- B1 uranium arsenide: mTASK (remark: another spin order may be lower) magnetic moment 2.79 μB per formula unit
- Na2HgFeF7 (Ima2): r²SCAN magnetic moment per formula unit 0.00 μB
- Fe$_2$Pd$_8$Ga (C2/m): vdW-DF (remark: another spin order may be lower) net moment 7.83 μB per formula unit
- Y$_3$Mg$_3$MnGe$_2$ (P-62m): GGA-PBE total magnetic moment per formula unit 3.12 μB
- MnFe$_3$B$_4$ (Pc): r²SCAN (remark: another spin order may be lower) total spin moment 7.04 μB/formula unit
- EuAgSb (P6$_3$/mmc): r2SCAN+rVV10 net magnetic moment 7.00 μB per formula unit
- Sc2CoCu (Fm-3m): r²SCAN total magnetic moment 0.00 μB/formula unit
- V$_3$Mn$_3$Pb$_2$ (P-6m2): GGA-PBE (remark: another spin order may be lower) total spin moment per formula unit 2.53 μB
- PdNiCu (I4mm): vdW-DF-cx net magnetic moment 0.63 μB per formula unit
- Ru2GaAs (P21): r²SCAN net magnetic moment per formula unit 0.00 μB
- CoMn(CN)$_3$ (P-1): r²SCAN total magnetic moment 1.03 μB/formula unit
- CaFeVO$_5$ (C2/c): r2SCAN+U total spin moment 0.00 μB per formula unit
- moganite-type AlPO4 (P2/c): r²SCAN total magnetic moment per formula unit 0.00 μB
- Sn3Se4 (R-3m): r2SCAN+rVV10 magnetic moment 0.00 μB per formula unit
- BiHg$_8$Cd$_7$O$_{16}$ (C2/m): HSE net moment per formula unit 0.00 μB
- K$_3$Cu$_5$Te$_4$ (P-3m1): HSE06+D3 magnetic moment per formula unit 0.00 μB
- Sr2BeSi2O7 (P-421m): r²SCAN total spin moment per formula unit 0.00 μB
- InAl$_2$P$_3$ (Cc): r²SCAN total magnetic moment 0.00 μB/formula unit
- Mn$_4$NiGa$_5$ (P4/mmm): v2-sregTM (remark: another spin order may be lower) net magnetic moment 10.19 μB per formula unit
- wurtzite copper hydride: r2SCAN+rVV10 net moment 0.00 μB per formula unit
- AuAlF$_8$ (Pccn): r2SCAN+rVV10 net moment 0.00 μB per formula unit
- MoBSb (C2/m): r²SCAN total spin moment per formula unit 0.00 μB
- LiLaSi (I4$_1$md): r²SCAN magnetic moment 0.00 μB per formula unit
- PaRuSn (F-43m): r²SCAN (remark: the magnetic order is undecided) magnetic moment 0.6 μB/formula unit